First-principles data

According to DFT-r2SCAN, Ca2TiPd3Sb4 [P-4m2] has a mean atoms-in-molecules (AIM) basin volume for Ca of 15.2 Å3, a mean atoms-in-molecules (AIM) basin volume for Ti of 13.1 Å3, a mean atoms-in-molecules (AIM) basin volume for Pd of 23.7 Å3 and a mean atoms-in-molecules (AIM) basin volume for Sb of 28.6 Å3.
At the DFT-r2SCAN level, V2Cr3Si3 [Ibam] shows a mean atoms-in-molecules (AIM) basin volume for V of 10.3 Å3, a mean atoms-in-molecules (AIM) basin volume for Cr of 11.1 Å3 and a mean atoms-in-molecules (AIM) basin volume for Si of 15.9 Å3.
At the DFT-r2SCAN level, HfTaGa [Fmmm] shows a mean atoms-in-molecules (AIM) basin volume for Hf of 15.8 Å3, a mean atoms-in-molecules (AIM) basin volume for Ta of 19.8 Å3 and a mean atoms-in-molecules (AIM) basin volume for Ga of 18.3 Å3.
At the r2SCAN+rVV10 level, Ag$_5$Ba$_2$LaSe$_6$ [C2/m] shows a mean atoms-in-molecules (AIM) basin volume for Ag of 20.9 Å3, a mean atoms-in-molecules (AIM) basin volume for Ba of 27.1 Å3, a mean atoms-in-molecules (AIM) basin volume for La of 21.7 Å3 and a mean atoms-in-molecules (AIM) basin volume for Se of 30.5 Å3.
At the r2SCAN+rVV10 level, Br$_8$KNaTl$_2$ [I-4] shows a mean atoms-in-molecules (AIM) basin volume for K of 20.6 Å3, a mean atoms-in-molecules (AIM) basin volume for Na of 10.6 Å3, a mean atoms-in-molecules (AIM) basin volume for Tl of 22.2 Å3 and a mean atoms-in-molecules (AIM) basin volume for Br of 39.2 Å3.
At the DFT-r2SCAN level, SSc$_5$Sn$_3$ [P6$_3$/mcm] shows a mean atoms-in-molecules (AIM) basin volume for Sc of 12.5 Å3, a mean atoms-in-molecules (AIM) basin volume for Sn of 37.0 Å3 and a mean atoms-in-molecules (AIM) basin volume for S of 22.3 Å3.
According to r2SCAN+U, Eu2MnSi2O7 [P-421m] has a mean atoms-in-molecules (AIM) basin volume for Eu of 19.1 Å3, a mean atoms-in-molecules (AIM) basin volume for Mn of 12.0 Å3, a mean atoms-in-molecules (AIM) basin volume for Si of 2.9 Å3 and a mean atoms-in-molecules (AIM) basin volume for O of 16.3 Å3.
At the DFT-r2SCAN level, CuPdRhZn [F-43m] shows a mean atoms-in-molecules (AIM) basin volume for Rh of 16.1 Å3, a mean atoms-in-molecules (AIM) basin volume for Pd of 15.7 Å3, a mean atoms-in-molecules (AIM) basin volume for Cu of 10.8 Å3 and a mean atoms-in-molecules (AIM) basin volume for Zn of 10.6 Å3.
According to r2SCAN+rVV10, C$_8$H$_7$ClO$_2$S [P2$_1$/c] has a mean atoms-in-molecules (AIM) basin volume for C of 9.7 Å3, a mean atoms-in-molecules (AIM) basin volume for H of 5.2 Å3, a mean atoms-in-molecules (AIM) basin volume for O of 16.2 Å3, a mean atoms-in-molecules (AIM) basin volume for S of 25.0 Å3 and a mean atoms-in-molecules (AIM) basin volume for Cl of 29.2 Å3.
According to DFT-r2SCAN, IrMgPtTi [I-4m2] has a mean atoms-in-molecules (AIM) basin volume for Mg of 4.8 Å3, a mean atoms-in-molecules (AIM) basin volume for Ti of 9.2 Å3, a mean atoms-in-molecules (AIM) basin volume for Ir of 23.2 Å3 and a mean atoms-in-molecules (AIM) basin volume for Pt of 22.8 Å3.
At the r2SCAN+rVV10 level, AlInS$_2$ [C2/m] shows a mean atoms-in-molecules (AIM) basin volume for In of 29.9 Å3, a mean atoms-in-molecules (AIM) basin volume for Al of 5.0 Å3 and a mean atoms-in-molecules (AIM) basin volume for S of 32.4 Å3.
At the r2SCAN+rVV10 level, AmCl$_6$Cs$_2$Li [Fm-3m] shows a mean atoms-in-molecules (AIM) basin volume for Cs of 37.1 Å3, a mean atoms-in-molecules (AIM) basin volume for Li of 3.7 Å3, a mean atoms-in-molecules (AIM) basin volume for Am of 19.2 Å3 and a mean atoms-in-molecules (AIM) basin volume for Cl of 32.0 Å3.
According to r2SCAN+U, CsPu(PO4)2 [P-3] has a mean atoms-in-molecules (AIM) basin volume for Cs of 37.8 Å3, a mean atoms-in-molecules (AIM) basin volume for Pu of 14.9 Å3, a mean atoms-in-molecules (AIM) basin volume for P of 3.0 Å3 and a mean atoms-in-molecules (AIM) basin volume for O of 17.4 Å3.
At the DFT-r2SCAN level, LiTlTeS3 [Cmcm] shows a mean atoms-in-molecules (AIM) basin volume for Li of 3.5 Å3, a mean atoms-in-molecules (AIM) basin volume for Tl of 30.3 Å3, a mean atoms-in-molecules (AIM) basin volume for Te of 20.1 Å3 and a mean atoms-in-molecules (AIM) basin volume for S of 28.5 Å3.
According to DFT-r2SCAN, BaPdPt$_2$ [R-3m] has a mean atoms-in-molecules (AIM) basin volume for Ba of 22.1 Å3, a mean atoms-in-molecules (AIM) basin volume for Pd of 17.5 Å3 and a mean atoms-in-molecules (AIM) basin volume for Pt of 20.7 Å3.
According to DFT-r2SCAN, GaNiSr [P4/nmm] has a mean atoms-in-molecules (AIM) basin volume for Sr of 23.4 Å3, a mean atoms-in-molecules (AIM) basin volume for Ni of 16.9 Å3 and a mean atoms-in-molecules (AIM) basin volume for Ga of 29.0 Å3.
At the DFT-r2SCAN level, InLa$_2$Rh [Cmcm] shows a mean atoms-in-molecules (AIM) basin volume for La of 25.4 Å3, a mean atoms-in-molecules (AIM) basin volume for Rh of 29.9 Å3 and a mean atoms-in-molecules (AIM) basin volume for In of 34.9 Å3.
At the DFT-r2SCAN level, Hf2Nb3Ge4 [P21/c] shows a mean atoms-in-molecules (AIM) basin volume for Hf of 15.2 Å3, a mean atoms-in-molecules (AIM) basin volume for Nb of 15.4 Å3 and a mean atoms-in-molecules (AIM) basin volume for Ge of 19.9 Å3.
According to DFT-r2SCAN, Zr5Pt [Cm] has a mean atoms-in-molecules (AIM) basin volume for Zr of 21.1 Å3 and a mean atoms-in-molecules (AIM) basin volume for Pt of 26.9 Å3.
At the DFT-r2SCAN level, AgAl$_2$Ga$_3$ [C2/m] shows a mean atoms-in-molecules (AIM) basin volume for Ag of 19.1 Å3, a mean atoms-in-molecules (AIM) basin volume for Ga of 18.4 Å3 and a mean atoms-in-molecules (AIM) basin volume for Al of 15.1 Å3.
At the DFT-r2SCAN level, Bi$_2$Ga$_4$O$_9$ [Pbam] shows a mean atoms-in-molecules (AIM) basin volume for Bi of 20.9 Å3, a mean atoms-in-molecules (AIM) basin volume for Ga of 7.8 Å3 and a mean atoms-in-molecules (AIM) basin volume for O of 13.6 Å3.
According to r2SCAN+rVV10, C18H6Mn3O12 [P21/c] has a mean atoms-in-molecules (AIM) basin volume for Mn of 10.2 Å3, a mean atoms-in-molecules (AIM) basin volume for H of 5.9 Å3, a mean atoms-in-molecules (AIM) basin volume for C of 8.1 Å3 and a mean atoms-in-molecules (AIM) basin volume for O of 14.3 Å3.
At the DFT-r2SCAN level, MnP-type PdGe [Pnma] shows a mean atoms-in-molecules (AIM) basin volume for Pd of 17.0 Å3 and a mean atoms-in-molecules (AIM) basin volume for Ge of 15.2 Å3.
At the r2SCAN+U level, Cu$_2$F$_9$PdTl$_3$ [C2] shows a mean atoms-in-molecules (AIM) basin volume for Tl of 25.0 Å3, a mean atoms-in-molecules (AIM) basin volume for Cu of 8.9 Å3, a mean atoms-in-molecules (AIM) basin volume for Pd of 14.0 Å3 and a mean atoms-in-molecules (AIM) basin volume for F of 12.6 Å3.